DFT results

DFT (LDA) run on tetragonal Co-Cu-Al compound CoCuAl₂ (space group P4/mmm, #123) finished: total spin moment per formula unit = 0.00 μB
DFT-r2SCAN run on triclinic SrCuH₂F₈ (space group P1̄, #2) finished: net magnetic moment = 0.00 μB/formula unit
DFT-r2SCAN run on ScNbCo2 (space group P4/mmm) finished: net magnetic moment = 2.11 μB/formula unit
DFT-HSE06 run on antiperovskite Mn₃PtN (space group Pm3̄m, #221) (remark: not the ground state) finished: total spin moment per formula unit = 12.12 μB
DFT-r2SCAN run on hexagonal erbium silver germanide ErAgGe (space group P6̄2m, #189) (remark: 4f moments left out) finished: total magnetization = 0.00 μB per formula unit
DFT-PBEsol run on In2FeCo9N3 (space group P-3m1) (remark: another spin order may be lower) finished: total spin moment per formula unit = 12.14 μB
DFT-r2SCAN run on orthorhombic platinum gallium phosphide Pt₂GaP (space group Pmn2₁, #31) finished: magnetic moment per formula unit = 0.00 μB
r2SCAN+U run on RbLiNpBr5 (space group C2/c) finished: net magnetic moment = 0.00 μB per formula unit
r2SCAN+rVV10 run on trigonal zinc tin telluride Zn₃₅SnTe₃₆ (space group P3m1, #156) finished: magnetic moment per formula unit = 0.00 μB
DFT-r2SCAN run on monoclinic beryllium manganese selenide BeMn₃Se₄ (space group Cm, #8) finished: total magnetic moment = 0.00 μB per formula unit
DFT-HSE06 run on monoclinic Ag₁₆Be₈Ge₇TeO₃₂ (space group C2, #5) finished: total spin moment per formula unit = 0.00 μB
r2SCAN+U run on trigonal calcium magnesium nickel fluoride CaMgNiF₆ (space group P3̄1c, #163) finished: total magnetization = 2.00 μB per formula unit